Measurements on Cu3Sn (phase not stated) find a heat capacity of 101 J/(mol K) (298 K). r²SCAN, harmonic, at constant volume predicts that the Cu-Sn compound Cu3Sn (space group P63/mmc, #194) has a r2SCAN harmonic phonon heat capacity at 298 K of 96.0 J/(mol K).
DFT-r2SCAN predicts that CaRh6Ge3Sb (space group P-6m2) has an E_hull of 22 meV per atom, a cohesive energy per atom of 5.11 eV per atom, a D(EF) of 0.32 per eV per atom, a γ_band of 8.2 mJ/(mol K²), a density of 9.33 g/cm^3 and an E_form (SOC) of -0.655 eV per atom.